With r2SCAN with HSE06 band edges, we obtain for Ta on Sn's site in SnTa2O6 (space group C2/c) (in the growth that favours it most) (remark: further charges may be stable) a formation energy with Fermi level in mid gap of 2.92 eV.

Calculations on interstitial H in AgCuZnSnTe4 (space group I-4) (in the growth that favours it most) with r2SCAN+rVV10 with HSE06 band edges yield a formation energy with Fermi level in mid gap of 1.64 eV.

Calculations on V_Mg in rhombohedral ordered Mg₀.₅Zn₀.₅Se₀.₅S₀.₅ (space group R3m) (in the growth that favours it most) with r2SCAN with HSE06 band edges yield a formation energy with Fermi level in mid gap of 1.54 eV.

Calculations on Zr on Sm's site in KNaSmTaO5 (space group P4/nmm) (in the growth that favours it most) with r2SCAN with HSE06 band edges (remark: further charges may be stable) yield a formation energy with Fermi level in mid gap of 0.04 eV.

Calculations on F_O in rhombohedral Sr₂OCN₂ (space group R3̄m) (in the growth that favours it most) with r2SCAN with HSE06 band edges (remark: further charges may be stable) yield a formation energy with Fermi level in mid gap of -0.41 eV.

Calculations on N_Se in orthorhombic CuBSe₂ (space group Pna2₁) (site 4a at 0.06 0.6 0.66, in the growth that favours it most) with r2SCAN with HSE06 band edges yield a formation energy with Fermi level in mid gap of 1.91 eV.

With r2SCAN+rVV10 with HSE06 band edges, we obtain for N on Se's site in HgZnSe2 (space group Pna21) (site 4a at 0.07 0.61 0.65, in the growth that favours it most) a formation energy with Fermi level in mid gap of 3.41 eV.

Calculations on Pb_Bi in stibnite-type BiSbSe₃ (in the growth that favours it most) with r2SCAN+rVV10 with HSE06 band edges yield a formation energy with Fermi level in mid gap of 0.15 eV.

With r2SCAN with HSE06 band edges, we obtain for Sm_Bi in hexagonal Bi₂Si₃O₉ (space group P6₃/m) (in the growth that favours it most) a formation energy with Fermi level in mid gap of 0.48 eV.

Calculations on Br_Se in monoclinic indium(II) selenide (space group C2/m) (in the growth that favours it most) with r2SCAN+rVV10 with HSE06 band edges yield a formation energy with Fermi level in mid gap of 0.29 eV.

Calculations on Li_Sr in tetragonal GaCuSr₂O₃S (space group P4/nmm) (site 2c at 0.25 0.25 0.18, in the growth that favours it most) with r2SCAN with HSE06 band edges yield a formation energy with Fermi level in mid gap of 0.74 eV.

With r2SCAN with HSE06 band edges, we obtain for Tb on Cu's site in CuSi2P3 (space group Cc) (in the growth that favours it most) (remark: further charges may be stable) a formation energy with Fermi level in mid gap of 3.48 eV.

Calculations on Hᵢ in double perovskite strontium zinc tungstate (space group P2₁/c) (in the growth that favours it most) with r2SCAN with HSE06 band edges (remark: The perfect crystal gains by a distortion that a defect or a carrier set off in another calculation, so it is probably unstable at 0 K, and these numbers are for the undistorted form) yield a formation energy with Fermi level in mid gap of 0.61 eV.

With r2SCAN with HSE06 band edges, we obtain for Tb_Zn in monoclinic ordered ZnSiSb₀.₅As₁.₅ (space group C2) (in the growth that favours it most) a formation energy with Fermi level in mid gap of 2.44 eV.

Calculations on I_Se in monoclinic CsTeSe₃ (space group P2₁/c) (site 4e at 0.35 0.01 0.71, in the growth that favours it most) with r2SCAN+rVV10 with HSE06 band edges yield a formation energy with Fermi level in mid gap of 1.06 eV.

Calculations on V_S in tetragonal Cd₅OS₄ (space group I4̄m2) (site 4f at 0 0.5 0.05, in the growth that favours it most) with r2SCAN with HSE06 band edges (remark: further charges may be stable) yield a formation energy with Fermi level in mid gap of 0.35 eV.

With r2SCAN+rVV10 with HSE06 band edges, we obtain for O on Se's site in 1T-HfSe2 (space group P-3m1) (in the growth that favours it most) a formation energy with Fermi level in mid gap of 0.63 eV.

Calculations on Cd_Ga in tetragonal GaCd₂AgSe₄ (space group I4̄2m) (in the growth that favours it most) with r2SCAN+rVV10 with HSE06 band edges yield a formation energy with Fermi level in mid gap of 0.65 eV.

With r2SCAN with HSE06 band edges, we obtain for Nᵢ in rhombohedral Ca₃N₂ (tricalcium dinitride) (space group R3̄c) (in the growth that favours it most) a formation energy with Fermi level in mid gap of 1.04 eV.

Calculations on Hᵢ in monoclinic GaCuOS (space group P2₁/c) (in the growth that favours it most) with r2SCAN with HSE06 band edges yield a formation energy with Fermi level in mid gap of 1.91 eV.

Calculations on Cdᵢ in orthorhombic BeCdSe₂ (space group Pna2₁) (in the growth that favours it most) with r2SCAN with HSE06 band edges yield a formation energy with Fermi level in mid gap of 2.44 eV.

With r2SCAN with HSE06 band edges, we obtain for O_P in orthorhombic PbHgP₁₄ (space group Pnma) (site 8d at 0.14 0.05 0.14, in the growth that favours it most) a formation energy with Fermi level in mid gap of 1.53 eV.

Calculations on Sm_Sr in orthorhombic AlSr₃P₃ (space group Cmce) (site 8f at 0 0.17 0.15, in the growth that favours it most) with r2SCAN+rVV10 with HSE06 band edges yield a formation energy with Fermi level in mid gap of 0.40 eV.

With r2SCAN+rVV10 with HSE06 band edges, we obtain for V_Se in orthorhombic GeSe₂ (germanium(IV) selenide) (space group Fdd2) (site 16b at 0.05 0.07 0.21, in the growth that favours it most) (remark: further charges may be stable; From another starting structure this defect rearranged the whole cell, so a lower form exists, its energies are upper limits, and its levels may be wrong) a formation energy with Fermi level in mid gap of 1.15 eV.